Simulation summary

Within r2SCAN, Sc3Cu (#62) is found to have a cell volume V (16 atoms) of 334.7 Å³. Bi2Ge3Se6 (#4) was studied in r²SCAN+D4, where its cell volume V (Z = 2) equals 591.1 Å³ and its volume per atom equals 26.87 Å³. Within PBE+D3(BJ), HfPtSe4 (#10) is found to have a cell volume V of 134.4 Å³ and a number of atoms in the cell of 6. Within HSE06, Ti2W2C3 (#12) is found to have a cell volume V of 155.0 Å³ and a number of formula units Z of 2. Within optB88-vdW, In4PAs3 (#38) is found to have a cell volume V of 466.9 Å³ and a number of formula units Z of 2. Within r2SCAN, Mo3C2H (P-62m) is found to have a cell volume V of 61.74 Å³ and a number of formula units Z of 1. Within r2SCAN, Y6Ge3SeS2 (#12) is found to have a cell volume V (24 atoms) of 578.9 Å³ and a volume per atom of 24.12 Å³. Within MACE-MPA-0 (machine-learned potential), ScNiPdIn (#216) is found to have a cell volume V of 268.7 Å³, a number of atoms in the cell of 16 and a volume per atom of 16.79 Å³. Mo2Ge (#129) was studied in vdW-DF2, where its cell volume V equals 102.5 Å³ and its number of formula units Z equals 2. Within r2SCAN, ZrFe3Si2 (#12) is found to have a cell volume V (36 atoms) of 493.6 Å³. YGe4 (P-3m1) was studied in r2SCAN, where its cell volume V (5 atoms) equals 113.4 Å³. Na2AgSb2 (#12) was studied in r²SCAN+rVV10, where its cell volume V equals 526.8 Å³ and its number of atoms in the cell equals 20. Within PET-MAD-S 1.6 (machine-learned potential), Hf2Ti2P5 (C2/m) is found to have a cell volume V of 322.9 Å³ and a number of formula units Z of 2. Within r2SCAN, ordered MoI1.5Cl1.5 (#9) is found to have a cell volume V of 1023 Å³ and a number of atoms in the cell of 32. Mg3NiTi4N8 (#166) was studied in r2SCAN, where its cell volume V (hexagonal axes, Z = 3) equals 462.7 Å³. Within PBEsol, paratellurite (TeO2) is found to have a cell volume V of 172.6 Å³ and a number of atoms in the cell of 12.